Simulation summary

Within r2SCAN+U, the lithium nickel iridium oxide LiNi16IrO18 (#8) is found to have a unit cell volume of 663.8 Å³ and a number of atoms in the cell of 72. RuCoPtNi intermetallic (#25) was studied in PBEsol, where its unit cell volume equals 49.15 Å³ and its number of formula units Z equals 1. wurtzite BP (P63mc) was studied in WC, where its unit cell volume equals 46.31 Å³ and its number of atoms in the cell equals 4. Within PET-OMat-S (machine-learned potential), Pt4Ag3 intermetallic (#139) is found to have a unit cell volume of 229.2 Å³, a number of formula units Z of 2 and a volume per atom of 16.37 Å³. Within SevenNet-0 (machine-learned potential), potassium iodide (KI) (#225) is found to have a unit cell volume (8 atoms) of 373.2 Å³. Within CHGNet 0.3.0 (machine-learned potential), ZrSi2O6 (#21) is found to have a unit cell volume (Z = 2) of 316.5 Å³. Sr3Sc2Bi4 intermetallic (#12) was studied in r2SCAN+rVV10, where its unit cell volume (Z = 2) equals 623.7 Å³. dilithium peroxide (LiO) (#187) was studied in PBEsol, where its unit cell volume equals 32.80 Å³ and its number of atoms in the cell equals 4.